Computed values

## SnAg₃ (No. 194)
PET-OMat-S (machine-learned potential) results
unit-cell volume (Z = 2): 155.7 Å³

## Nb2AuC (P63/mmc)
HSE06 results
unit-cell volume (8 atoms): 118.3 Å³

## RbMgPdCl6 (C2)
r2SCAN+rVV10 results
unit-cell volume (18 atoms): 506.0 Å³

## CuAs (No. 164)
PET-OMat-S (machine-learned potential) results
unit-cell volume: 71.89 Å³
number of formula units Z: 2

## Ge₅Si₃C₂ (No. 160)
LDA results
unit-cell volume (hexagonal axes): 500.1 Å³
number of formula units Z: 3
volume per atom: 16.67 Å³

## Al₃Cu₃Rh₂ (No. 189)
r2SCAN results
unit-cell volume (8 atoms): 108.3 Å³
volume per atom: 13.54 Å³

## Al₃Co₂Ag (No. 123)
LAK results
unit-cell volume (Z = 1): 80.77 Å³

## Mn2Ti3N5 (I4/mmm)
r2SCAN results
unit-cell volume (20 atoms): 190.6 Å³

## ZrHfSr₂O₆ (No. 225)
HSE06 results
unit-cell volume: 562.8 Å³
number of atoms in the cell: 40

## Ti₃CN₂ (No. 12)
GFN1-xTB (tight binding) results
unit-cell volume (Z = 4): 226.2 Å³

## Sn₂Si₂SO₇ (No. 8)
r2SCAN results
unit-cell volume: 306.2 Å³
number of atoms in the cell: 24

## Ag₂RbCsF₆ (No. 97)
LDA results
remark: doubtful
unit-cell volume: 313.4 Å³
number of atoms in the cell: 20

## Hg₂CdMgSe₄ (No. 156)
r2SCAN results
unit-cell volume: 228.6 Å³
number of formula units Z: 1

## Ti₃Mg₂N₂ (No. 194)
r2SCAN results
unit-cell volume: 196.6 Å³
number of atoms in the cell: 14

## Ti₂SnCaO₆ (No. 25)
MACE-MPA-0 (machine-learned potential) results
unit-cell volume (Z = 1): 139.6 Å³

## Zn₃MgS₂Te₂ (No. 5)
r2SCAN results
unit-cell volume: 394.5 Å³
number of formula units Z: 2

## AgLiTe (No. 62)
r2SCAN results
unit-cell volume (Z = 4): 272.2 Å³

## aluminum orthophosphate (No. 82)
PBEsol results
unit-cell volume: 189.2 Å³
number of formula units Z: 2

## CuMg₂ (No. 164)
PBEsol results
unit-cell volume: 109.5 Å³
number of atoms in the cell: 6

## alpha-tin(II) selenide
r2SCAN+rVV10 results
unit-cell volume (Z = 4): 218.4 Å³
volume per atom: 27.30 Å³

## OsLa₂LiO₆ (No. 14)
r2SCAN results
unit-cell volume (20 atoms): 248.6 Å³

## Ta₂Ba₂Se₂OF₂ (No. 139)
HSE06 results
unit-cell volume: 349.9 Å³
number of formula units Z: 2
volume per atom: 19.44 Å³

## CdMg2S2Se (R3m)
r2SCAN-L results
unit-cell volume (hexagonal axes): 440.3 Å³
number of atoms in the cell: 18
volume per atom: 24.46 Å³

## Ga₂NaKSb₈ (No. 31)
r2SCAN+rVV10 results
unit-cell volume: 751.9 Å³
number of formula units Z: 2